DFT results

crystal & space group & theory & result \\
\hline
Zr3Rh4Cu & Pmmm & r2SCAN & energy above hull 18 meV/atom; cohesive energy 6.10 eV/atom; states at Fermi level 0.34 per eV per atom; unenhanced Sommerfeld coefficient 6.40 mJ/(mol K²); density 9.54 g/cm³ \\
monoclinic NbW3Mo6 & P2_1/m, #11 & r2SCAN & energy above hull 6 meV/atom; cohesive energy 6.45 eV/atom; states at Fermi level 0.51 per eV per atom; unenhanced Sommerfeld coefficient 11.9 mJ/(mol K²); density 12.73 g/cm³; formation energy with spin-orbit coupling -0.036 eV/atom \\